DFT results

According to r²SCAN, YAlAc$_2$O$_6$ in Fm$\bar{3}$m has a crystallographic density D$_x$ of 8.19 g/cm^3, a formation energy with respect to competing phases of 102 meV/atom and a crystal binding energy relative to isolated atoms of 6.75 eV per atom.
According to r2SCAN+rVV10, Cs$_3$SnF$_5$ in Pc has a volume per atom of 23.5 Å3/atom.
At the r2SCAN+rVV10 level, CdZrF6 in R-3 shows an ε(0) of 8.1.
At the r2SCAN+rVV10 level, LiAlTe2 in I-42d shows a crystallographic density D$_x$ of 4.05 g/cm^3, a formation energy with respect to competing phases of -56 meV/atom and a crystal binding energy relative to isolated atoms of 3.42 eV per atom.
At the r²SCAN level, YAgS$_2$ in I4$_1$md shows an electron effective mass of 0.29 mₑ.
According to r2SCAN+U fit to orders, Cr$_2$OCl$_2$ in C2/m has a width of the magnon spectrum from mapping the energies of magnetic orders onto a spin model of 87 meV, a Weiss temperature θ from a fit to spin-configuration energies of -823 K, a magnon velocity from energy mapping of 21.6 km s⁻¹ and a mean-field Néel temperature T_N from energy mapping of 532 K.
According to r²SCAN, tetragonal YC$_2$ has a lowest optical-branch frequency at the BZ center (negative for an imaginary mode) of 328.1 1/cm.
At the r2SCAN, with a whole hole level, BeNF$_7$ in Cmc2$_1$ (element: Be, hole: whole) shows a position of the first maximum in the first derivative of the full-core-hole Be K-edge XAS spectrum of 118.4 eV, a full-core-hole first-peak position in Be 1s XAS of 118.9 eV, a full-core-hole (FCH) Be 1s photoabsorption cross section at the lowest-energy peak of 18.74 Mb and a position of the most intense feature in the beryllium K-edge spectrum calculated with a full 1s hole of 118.9 eV.